Calculated properties

Calculations on CrTiO3 (space group Cc) (share: 10) with HSE06 with 10% exact exchange yield a HSE06 band gap with 10% exact exchange of 0.12 eV.